Computed values

r2SCAN+rVV10 with HSE06 band edges predicts that the Au(111)/single-layer α-In2Se3 (octahedral In down) contact (remark: this method failed a lab check: a barrier's change between two contacts, against spectra) has an electron injection barrier of -0.425 eV and a hole injection barrier of 1.963 eV.
r2SCAN+rVV10 with HSE06 band edges predicts that hexagonal VB2(10-11)/olivine-type BeAl2O4(100) (remark: this method failed a lab check: a barrier's change between two metals on one substrate) has an electron injection barrier of 4.72 eV and a hole injection barrier of 3.69 eV.
r2SCAN with HSE06 band edges gives a film of PtBi on c-BN(110) (remark: this method failed its lab check) an electron injection barrier of 2.37 eV and a hole injection barrier of 3.41 eV.
r2SCAN+rVV10 with HSE06 band edges predicts that Pt(111) on LiTaO3(10−10) (lithium niobate structure) has an electron injection barrier of 2.07 eV.
r²SCAN predicts that In in place of Ge or Si at the interface of PtSi(110) on Si0.5Ge0.5(111) (1.25×10¹⁴ per cm²) (remark: the Fermi level reaches a band edge; an idealized interface; this method failed its lab check) has a barrier height for electrons (ΦB,n) of 0.67 eV and a p-type Schottky barrier height of -0.08 eV.
r2SCAN with HSE06 band edges predicts that WGe2 on ZnO(000-1) (remark: this method failed its lab check) has an electron injection barrier of -0.40 eV and a hole injection barrier of 2.90 eV.
r2SCAN+rVV10 with HSE06 band edges predicts that bct In(101)/monoclinic Al2O3(100) (remark: this method failed a lab check: a barrier's change between two metals on one substrate) has an electron injection barrier of 2.33 eV and a hole injection barrier of 4.31 eV.
r2SCAN+rVV10 with HSE06 band edges predicts that the Ag(110)/single-layer antimonene contact (remark: this method failed a lab check: a barrier's change between two contacts, against spectra) has an electron injection barrier of 0.629 eV and a hole injection barrier of 0.840 eV.
r2SCAN+rVV10 with HSE06 band edges predicts that tetragonal TaO2(100)/C-type Dy2O3(110) (remark: this method failed a lab check: a barrier's change between two metals on one substrate; 4f levels left out) has an electron injection barrier of 1.69 eV and a hole injection barrier of 3.80 eV.
r2SCAN+rVV10 with HSE06 band edges predicts that cubic TaC(100)/rhombohedral Cs2O(0001) (remark: this method failed a lab check: a barrier's change between two metals on one substrate) has an electron injection barrier of 1.73 eV and a hole injection barrier of 0.54 eV.
r2SCAN with HSE06 band edges predicts that a film of Hf2Si on Si(111), with Mo segregation (remark: this method failed its lab check) has an electron injection barrier of 0.47 eV and a hole injection barrier of 0.65 eV.
r2SCAN with HSE06 band edges predicts that a film of MgAu on 6H-SiC(000-1) (remark: this method failed its lab check) has an electron injection barrier of 2.20 eV and a hole injection barrier of 0.71 eV.
r2SCAN+rVV10 with HSE06 band edges predicts that the ZrN(100)/single-layer GaS contact (remark: the sheet didn't stay whole; this method failed a lab check: a barrier's change between two contacts, against spectra) has an electron injection barrier of 0.576 eV and a hole injection barrier of 2.698 eV.
r2SCAN+rVV10 with HSE06 band edges predicts that AlB2-type YbSi2(10-11)/cubic ZnS(110) (remark: this method failed a lab check: a barrier's change between two metals on one substrate) has an electron injection barrier of 1.58 eV and a hole injection barrier of 1.82 eV.
r2SCAN with hybrid band edges gives GaN with an a-Si0.6Zr0.4O1.71N0.19 overlayer (remark: a learned potential made the glass; this method failed a lab check: barrier for electrons) an electron injection barrier of 2.526 eV.
r2SCAN with HSE06 band edges gives a film of MoAl5 on AlGaSb2(110) (remark: this method failed its lab check) an electron injection barrier of 0.30 eV and a hole injection barrier of 0.55 eV.